Computed values

crystal  space group  theory  result
InSbSe  Pm, no. 6  r2SCAN+rVV10  modulus of elasticity in shear 11 GPa; Young modulus 28 GPa
Rb2KAs2Cl9  P321, no. 150  r2SCAN+rVV10  modulus of elasticity in shear 9.6 GPa; Young modulus 24.6 GPa; negative ratio of transverse to axial strain 0.28; density 2.94 g cm⁻³; K 18.1 GPa; universal elastic anisotropy (AU) 0.30